Simulation summary

Q: What does PBEsol+D3(BJ) give for Cu3Te2 (P-3m1)?
A: The cell volume is 89.63 Å³ and the number of atoms in the cell is 5.

Task: estimate the optB86b-vdW result for HgSbAs (P3m1).
Answer: unit-cell volume (Z = 1) 79.47 Å³

Task: estimate the LDA result for ZrTiSi2 (Pmc21).
Answer: volume of the unit cell (8 atoms) 125.9 Å³

Task: estimate the PBE result for CuAu-ordered InGaP2 (P-4m2).
Answer: cell volume V (4 atoms) 94.86 Å³